{"compound": "La2Cu4AlSn3", "space_group": "C222", "system": "Zn_Sn (4-fold site), 1/9 substitution", "method": "hybrid DFT (HSE06)", "density of states within about 0.4 eV of the Fermi energy [states/eV per atom]": 0.333}
{"compound": "SrCoGaO6", "space_group": "P-31c", "method": "r²SCAN-L", "density of states within about 0.4 eV of the Fermi energy [states/eV per atom]": 0.569, "degree of spin polarisation around EF [%]": -97.99, "largest single-site spin moment (m_max) [μ_B]": 1.250}
{"compound": "Pd2Au8InSn", "space_group": "P-1", "system": "(001) biaxial strain, ε = -0.75%", "method": "DFT-PBEsol", "density of states within about 0.4 eV of the Fermi energy [states/eV per atom]": 0.322, "mean in-plane stress (negative in compression) [GPa]": -0.950}
{"compound": "BaMgZn2Ga2", "space_group": "P-3m1", "method": "DFT (r2SCAN)", "density of states within about 0.4 eV of the Fermi energy [states/eV per atom]": 0.423}
{"compound": "Y2Ni6AlTl3", "space_group": "C2/m", "system": "+3% biaxial strain in the (100) plane, other dimensions held", "method": "DFT (r2SCAN)", "density of states within about 0.4 eV of the Fermi energy [states/eV per atom]": 0.868, "strain energy [meV atom⁻¹]": 19.61, "mean in-plane stress (negative in compression) [GPa]": 5.744}
{"compound": "AgHgF6", "space_group": "P-1", "system": "neutral F_i, 32-atom host supercell", "method": "DFT-PBEsol", "density of states within about 0.4 eV of the Fermi energy [states/eV per atom]": 0.227}
{"compound": "Y2Nb16C9", "space_group": "R3m", "system": "far configuration", "method": "r²SCAN-L", "density of states within about 0.4 eV of the Fermi energy [states/eV per atom]": 0.595}
{"compound": "A15 Nb3Au", "system": "Sc_Nb, 1/24 substitution", "method": "GAM", "density of states within about 0.4 eV of the Fermi energy [states/eV per atom]": 1.191}
{"compound": "V5Pd", "space_group": "C2/m", "method": "vdW-DF2", "density of states within about 0.4 eV of the Fermi energy [states/eV per atom]": 1.089}
{"compound": "Co2AgAl", "space_group": "P-6m2", "system": "Pb_Ag, 1/9 substitution", "method": "DFT (LDA)", "density of states within about 0.4 eV of the Fermi energy [states/eV per atom]": 1.218, "degree of spin polarisation around EF [%]": -18.29, "largest single-site spin moment (m_max) [μ_B]": 0.371}
{"compound": "Lu2Ni2In", "space_group": "P4/mbm", "system": "Mg_In, 1/6 substitution", "method": "r²SCAN+SOC", "density of states within about 0.4 eV of the Fermi energy [states/eV per atom]": 0.654}
{"compound": "Sc2Os3Co", "space_group": "R-3m", "method": "DFT (LDA)", "density of states within about 0.4 eV of the Fermi energy [states/eV per atom]": 1.020, "largest single-site spin moment (m_max) [μ_B]": 0.023}